DFT results

r²SCAN-L run on BaZnSi3 (space group I-4m2) finished: volume of the conventional unit cell (Z = 2) = 206.2 Å³